Simulation summary

Task: estimate the PET-MAD-S 1.6 (machine-learned potential) result for TiNbSiC (P63mc).
Answer: volume of the conventional unit cell (8 atoms) 106.9 Å³

Q: What does DFT (PBEsol) give for Cr2O3 (R-3c, No. 167)?
A: The volume of the conventional unit cell (hexagonal axes) is 280.5 Å³ and the number of formula units Z is 6.

Q: What does DFT (r2SCAN) give for BaMg2P2 (P-3m1)?
A: The volume of the conventional unit cell is 125.2 Å³ and the number of formula units Z is 1.

Q: What does vdW-DF-cx give for C2H3As (Cmc21, No. 36)?
A: The volume of the conventional unit cell (24 atoms) is 331.0 Å³ and the volume per atom is 13.79 Å³.

Q: What does rev-vdW-DF2 give for Al2Ta3Ti3C4 (P-3m1, No. 164)?
A: The volume of the conventional unit cell (12 atoms) is 155.2 Å³.

Task: estimate the DFT (PBE) result for Cd5Se2Te3 (R-3m, No. 166).
Answer: volume of the conventional unit cell (hexagonal axes, 30 atoms) 806.0 Å³

Task: estimate the DFT (PBE) result for Ni3Mg2B (R-3m, No. 166).
Answer: volume of the conventional unit cell (hexagonal axes) 213.1 Å³, number of atoms in the cell 18 and volume per atom 11.84 Å³

Q: What does DFT (r2SCAN) give for Ga12PdY4 (Im-3m, No. 229)?
A: The volume of the conventional unit cell (34 atoms) is 631.7 Å³.

Task: estimate the DFT (r2SCAN) result for TiTaWAl (P4mm).
Answer: volume of the conventional unit cell 65.68 Å³ and number of atoms in the cell 4

Q: What does DFT (r2SCAN) give for Ca2ZrO4 (I4/mmm)?
A: The volume of the conventional unit cell is 202.0 Å³ and the number of formula units Z is 2.

Task: estimate the DFT (LDA) result for Sb2PClI2 (Pmc21).
Answer: volume of the conventional unit cell (Z = 2) 347.0 Å³

Q: What does r²SCAN+rVV10 give for Au2EuCaSb2 (P3m1, No. 156)?
A: The volume of the conventional unit cell is 152.1 Å³ and the number of atoms in the cell is 6.